Calculated properties

| Crystal | Space group | Method | Remark | ΔHf [eV atom⁻¹] |
|---|---|---|---|---|
| YGeTeO6 | P312, no. 149 | WC | doubtful: it includes the strain energy of another functional's geometry | -1.97 |